{"compound": "Mn2ScGe2", "space_group": "I4/mmm", "method": "r²SCAN", "energy above the hull (EAH) [meV/atom]": 40, "cohesive energy of the solid [eV/atom]": 4.09, "DOS at E_F [per eV per atom]": 0.68, "unenhanced Sommerfeld coefficient γ [mJ/(mol K²)]": 7.95, "density [g/cm3]": 6.00}
{"compound": "MnFeGa", "space_group": "P63/mmc", "method": "r²SCAN", "energy above the hull (EAH) [meV/atom]": 72, "cohesive energy of the solid [eV/atom]": 3.68, "DOS at E_F [per eV per atom]": 0.22, "unenhanced Sommerfeld coefficient γ [mJ/(mol K²)]": 1.53, "density [g/cm3]": 7.50}
{"compound": "Ag3PuBr8", "space_group": "R-3m", "method": "r2SCAN+rVV10", "energy above the hull (EAH) [meV/atom]": 20, "cohesive energy of the solid [eV/atom]": 2.96, "DOS at E_F [per eV per atom]": 0.62, "unenhanced Sommerfeld coefficient γ [mJ/(mol K²)]": 17.6, "density [g/cm3]": 5.79, "ΔH_f (incl. SOC) [eV/atom]": -0.877}
{"compound": "RuNi3Sc2", "space_group": "P6_3/mmc", "method": "r²SCAN", "energy above the hull (EAH) [meV/atom]": 5, "cohesive energy of the solid [eV/atom]": 5.18, "DOS at E_F [per eV per atom]": 1.08, "unenhanced Sommerfeld coefficient γ [mJ/(mol K²)]": 15.24, "density [g/cm3]": 7.21}